Simulation summary

Crystal & Symmetry & Theory & Result \\
\hline
CePd3Al6 & #191 & DFT-PBE & conventional cell volume (10 atoms) 173.9 Å³ \\
TeSe3O8 & #5 & MS-B86bl & conventional cell volume (24 atoms) 386.8 Å³; volume per atom 16.12 Å³ \\
C15 HoPt2 & - & revPBE+D3 & conventional cell volume 431.8 Å³; number of formula units Z 8 \\
NaAu(IO3)4 & #1 & DFT-r2SCAN & conventional cell volume (Z = 1) 282.6 Å³ \\
Nb3WAl2 & #123 & DFT-HSE06 & conventional cell volume (6 atoms) 99.70 Å³ \\
HfSnO4 & #65 & DFT-r2SCAN & conventional cell volume (Z = 2) 148.3 Å³ \\
NaGaTe2 & #115 & DFT-r2SCAN & conventional cell volume (4 atoms) 136.5 Å³ \\
Fe5B2Ga & I4/mcm & MACE-MPA-0 (machine-learned potential) & conventional cell volume 324.5 Å³; number of atoms in the cell 32 \\
Na3BSe3 & #176 & DFT-HSE06 & conventional cell volume (14 atoms) 368.9 Å³; volume per atom 26.35 Å³ \\
NbS2Br2 & #2 & r2SCAN+D4 & conventional cell volume 248.9 Å³; number of formula units Z 2 \\
BaCuFeF7 & Cc & r2SCAN+U & conventional cell volume (40 atoms) 527.2 Å³ \\
SbAlF6 & #148 & optB88-vdW & conventional cell volume (hexagonal axes) 314.1 Å³; number of atoms in the cell 24 \\